[r2SCAN] SnZn₂Mg₃ (P4/mmm, #123): unit-cell volume = 116.9 Å³, number of atoms in the cell = 6, volume per atom = 19.49 Å³
[PBEsol] AlB2-type vanadium diboride: unit-cell volume = 23.02 Å³, number of atoms in the cell = 3